DFT results

When Mo as a dilute alloying solute in xifengite (Fe5Si3) is calculated with r2SCAN (remark: it replaces Fe), the heat of solution ΔH_sol at the solubility limit is 0.49 eV, the solute-induced volume change is 4.2 Å³ per solute atom and the magnetic moment m of the solute is 0.2 Bohr magnetons.
We ran r2SCAN on Sr as a dilute alloying solute in NiPt3Si4 (space group P21/m, #11) (remark: it replaces Si) and found that its heat of solution ΔH_sol at the solubility limit is 3.32 eV and its solute-induced volume change is 16.1 Å³ per solute atom.